Calculated properties

Crystal; Symmetry; System; Theory; Remark; Result
NaLiSiF6; P312; -; r2SCAN+SOC; -; r2SCAN E_g w/ SOC 8.87 eV
Immm Nb3B4(001) on R-3m PdCoO2(01-15); -; -; r2SCAN+rVV10; -; "work of interfacial separation 4.09 J m-2; shortest nearest-neighbor distance across the interface 2.13 Å; ΔΦ (Nb3B4 relative to PdCoO2) -0.09 eV"
Hf3NZn; Cmcm, No. 63; -; r²SCAN; -; computed VBM–CBM gap 0.00 eV
Fe4NbZr3; P4/mmm, No. 123; -; r²SCAN; -; magnetic moment per atom 0.00 μB/atom
Co2PdSe4; P-1, No. 2; C2/m order; PBEsol+DMFT; -; "maximum PM-phase persistent d-shell moment 0.146 μ_B; instantaneous d-shell moment (maximum over sites) 1.378 μ_B; QP mass enhancement 1.226"
CoIrNbRu; Pmmm, No. 47; -0.8% biaxial strain in the (001) plane; MACE-MPA-0 (machine-learned potential); -; lowest optical-branch frequency at the BZ center (negative for an imaginary mode) 112.5 cm-1
HfMgPt2; P4/mmm, No. 123; -; r²SCAN; -; "reflectance at 450 nm 39 %; reflectance at 550 nm 50 %; reflectance at 633 nm 60 %; reflectance at 650 nm 61 %"
Mn2NbO7P; Cm, No. 8; -; r2SCAN+U; -; stiffness coefficient c46 2.6 GPa
Ba4Pd3; I-43d, No. 220; substitutional Au on the Pd site (Au_Pd), 1 in 12; r²SCAN; -; ΔE_sub -0.39 eV
O6SrUV; P312, No. 149; -; r2SCAN+U; -; "energy above the convex hull 109 meV/atom; ρ 5.92 g/cm^3"
LiBF4; P3121; holes; r2SCAN+SOC; The holes are so heavy that they may hop rather than move in bands, which the calculation assumes; "thermopower at room temperature for a doping level of 1e+18 cm⁻³ 880 μV/K; thermopower at room temperature for a doping level of 1e+19 cm⁻³ 682 μV/K; thermopower at room temperature for a doping level of 1e+20 cm⁻³ 484 μV/K; thermopower at room temperature for a doping level of 1e+21 cm⁻³ 286 μV/K"
Ca3GeN; Pm-3m, No. 221; wavelength: 633, thickness: 10; PBEsol, for the best-conducting or the mean polarisation; -; photon energy at which the interband ε_2 reaches 1 for the best-conducting or the mean polarization 0.35 eV
B3F12Pu; P6_3/m, No. 176; -; r2SCAN+U; -; V/N 12.8 Å3/atom
As2CrRh; Pmc2_1, No. 26; -; r²SCAN; -; computed VBM–CBM gap 0.00 eV
Rb3Sm2TbTe6; C2/m, No. 12; -; r2SCAN+rVV10; -; electron effective mass 0.49 mₑ
zinc-blende Sn0.5Si0.5; -; -; the learned potential PET-MAD, at its own relaxed structure and not DFT's; -; "volume after relaxation with a machine learning potential 27.38 Å3/atom; MLIP formation energy (MLIP-relaxed structures) 0.162 eV per atom; formation energy with respect to competing phases, with relaxations and energies from the same ML interatomic potential 162 meV/atom"
AlAu5Mg4; P4/mmm, No. 123; -; r²SCAN; metallic, and in good metals electrons carry most of the heat; "bulk-to-shear modulus ratio 3.01; longitudinal speed of sound 3.66 km/s; transverse acoustic velocity 1.76 km/s; average elastic wave velocity v_m 1.97 km/s; θ_Debye 228 K; minimum lattice thermal conductivity 0.60 W/(m K)"
Au3Mn2Pd2; C2/m, No. 12; -; r²SCAN; -; enthalpy of formation -0.35 eV per atom
CuTe4Y5; I4/m, No. 87; -; r2SCAN+rVV10; -; "Y 4d PDOS at E_F (states/eV/Y atom) 0.46; Cu 3d PDOS at E_F (states/eV/Cu atom) 0.068; Te 5s PDOS at E_F (states/eV/Te atom) 0.004; Te 5p PDOS at E_F (states/eV/Te atom) 0.055"
orthorhombic perovskite yttrium indium oxide; -; -; r²SCAN; -; "energy above the convex hull 44 meV/atom; E_coh 5.83 eV per atom; ρ 6.47 g/cm^3"
(0001) S6Ta3Y surface; P6_322, No. 182; -; r2SCAN+rVV10; -; surface formation energy 1.24 J m-2
RbLiAgBr3; P21/m; -; r2SCAN+rVV10; -; "electron density-of-states effective mass 0.41 mₑ; effective DOS N_c (T = 300 K) 6.6e+18 cm⁻³; energy separation to the next conduction band 1.47 eV; hole mass 3.4 mₑ; m*_DOS,h 6.8 mₑ; valence-band effective DOS at room temperature 4.4e+20 cm⁻³"
CNRu2Ti2; Pm, No. 6; -; GGA-PBEsol; doubtful: it relaxed to a cell whose proportions differ from the given one's by over 8%; "lowest optical-branch frequency at the BZ center (negative for an imaginary mode) 151.6 cm-1; EPC constant λ 0.734; electron mean free path (EMFP) at room temperature 1.499 nm"
Au3Ba2IrSn4; P-4m2, No. 115; -; r²SCAN; -; "nearest-neighbour bond length d(Au–Sn) 2.71 Å; nearest-neighbour bond length d(Ir–Sn) 2.71 Å; nearest-neighbour bond length d(Ba–Ir) 3.61 Å"
Al2GeO4; Ama2, No. 40; -; r²SCAN; -; "electronic dielectric constant 3.11; ionic part of the relative permittivity 4.35; n 1.76; optical birefringence 0.114; below-bandgap Fresnel reflectance 0.076; electronic polarisability 9.50 Å³ per formula unit"
HfZr2; Pnma, No. 62; -; r²SCAN; -; "real part ε_1 of the complex permittivity for 633 nm light -0.57; Im(ε) at 633 nm 29"
F4NO3Ti4; P4/mmm, No. 123; -; r²SCAN; -; enthalpy of formation -3.22 eV per atom
AlLaO6U; P-31c, No. 163; -; r²SCAN; -; "average QTAIM charge of La 2.28 e; average QTAIM charge of Al 2.59 e; average QTAIM charge of U 2.97 e; average QTAIM charge of O -1.31 e"
BaBr8Pb2Sn; P2/m, No. 10; -; r2SCAN+rVV10; -; "electron density-of-states effective mass 1.3 mₑ; effective DOS N_c (T = 300 K) 3.6e+19 cm⁻³; energy separation to the next conduction band 0.24 eV; hole mass 0.92 mₑ; m*_DOS,h 1.1 mₑ; valence-band effective DOS at room temperature 2.9e+19 cm⁻³"
In2La2Sn; C2/m, No. 12; -; r²SCAN; -; "La 5d PDOS at E_F (states/eV/La atom) 0.26; La 4f PDOS at E_F (states/eV/La atom) 0.027; In 5s PDOS at E_F (states/eV/In atom) 0.006; In 5p PDOS at E_F (states/eV/In atom) 0.078; Sn 5s PDOS at E_F (states/eV/Sn atom) 0.006; Sn 5p PDOS at E_F (states/eV/Sn atom) 0.055"
C6H12N6O10Zn; P-1, No. 2; -; r2SCAN+rVV10; -; enthalpy of formation -0.46 eV per atom
O4Rh2Sr; Pmmn, No. 59; -; r2SCAN+SOC; -; "spin-splitting energy ΔE (VB) 0.00 meV; coefficient α of the SOC-induced valence-band spin splitting 0.00 eV Å; spin splitting of the conduction band 0.00 meV; spin-splitting parameter α of the conduction band 0.00 eV Å"